Simulation summary

tetragonal Al1 Ba1 F1 O4 Sr2 (space group I4/mcm) was studied in DFT (r2SCAN), where its volume of the conventional unit cell equals 533.5 Å³, its number of atoms in the cell equals 36 and its volume per atom equals 14.82 Å³.